First-principles data

When the La2Ni16Ga(12-32) surface in #160 is calculated with r2SCAN meta-GGA, the surface formation energy is 1.9 J/m^2. When Na3NbBr7 in #8 is calculated with r²SCAN+rVV10, the d_NN(Nb–Br) is 2.55 Å and the d_NN(Na–Br) is 2.73 Å.